Calculated properties

Zn₄Mg₂Sr₃ (C2/m); r²SCAN; bulk modulus 30 GPa
BaB2Se6 (Cmce); r²SCAN; electron density of states mass 2.9 m_e; effective density of conduction states at 300 K 1.2e+20 per cm³; distance to the next conduction band 0.07 eV; hole mass 0.78 m_e; hole density of states mass 0.78 m_e; effective density of valence states at 300 K 1.7e+19 per cm³
Ag2InNiF8 (P2/m); r2SCAN+rVV10; density of states within about 0.4 eV of the Fermi level 0.392 states/eV per atom; spin polarisation near the Fermi level 47.82 %; largest spin moment on one atom 1.462 μB
CaNi2(P2O7)2 (P1); r2SCAN+U; elastic constant (C11) 164 GPa; elastic constant (C12) 40.2 GPa; elastic constant (C13) 44.7 GPa; elastic constant (C22) 162 GPa; elastic constant (C23) 31.8 GPa; elastic constant (C33) 89.7 GPa
InPb2Bi (P-6m2), (10-12) surface; r2SCAN+rVV10; surface energy 0.47 J/m²
Ti2O(PO4)2 (C2/m); r²SCAN; energy above hull 0.0 meV/atom; cohesive energy 6.05 eV/atom; density 3.36 g/cm³
Mg₂BiNa₃O₆ (C2/m); HSE; calculated least direct gap 3.77 eV; calculated band gap with spin-orbit coupling 3.59 eV; calculated least direct gap with spin-orbit coupling 3.77 eV
AlIn₂Zr(100) surface (I4/mmm), 8.2 Å thick; GGA-PBEsol; work function 4.22 eV
Ga₃CoNa₃O₈ (R-3m); r2SCAN+U; Curie Weiss temperature -1.6 K
Al₃GaLi₄O₈ (C2); r²SCAN; density 3.01 g/cm³; energy above competing phases 15 meV/atom; cohesive energy 5.43 eV/atom
BaSrNiCu (R3m); r2SCAN+rVV10; energy above hull 40 meV/atom; cohesive energy 3.29 eV/atom; density 4.60 g/cm³
Ca6InGa (I4/mmm); r²SCAN; interband ε2 (0.5 eV) 77; interband ε2 (0.75 eV) 47; interband ε2 (1 eV) 25; interband ε2 (1.25 eV) 17; interband ε2 (1.5 eV) 9.7; interband ε2 (2 eV) 4.7